Calculated properties

| compound | symmetry | method | result |
|---|---|---|---|
| CoAlO3 | R-3 | r2SCAN+U | unit cell volume (hexagonal axes) 256.2 Å³; number of formula units Z 6 |
| NiAuCuIn | P4_2/mmc | r2SCAN | volume of the unit cell 118.3 Å³; number of atoms in the cell 8; volume per atom 14.79 Å³ |
| CmWO3N | P1 | r2SCAN+rVV10 | unit cell volume 158.3 Å³; number of atoms in the cell 12 |
| PdSi2 | Fm-3m | r2SCAN+rVV10 | unit cell volume 190.9 Å³; number of formula units Z 4; volume per atom 15.91 Å³ |